Computed values

[G0W0 from r2SCAN, before the exciton] NaCl-type barium oxide: calculated fundamental gap from G0W0 without electron–hole interaction = 3.82 eV
[G0W0 from r2SCAN, before the exciton] strontium hexafluorosilicate (SrSiF6) (space group R-3m, #166): calculated fundamental gap from G0W0 without electron–hole interaction = 12.84 eV
[G0W0 from r2SCAN, before the exciton] indium tellurate (In2TeO6) (space group P321, #150): calculated fundamental gap from G0W0 without electron–hole interaction = 3.70 eV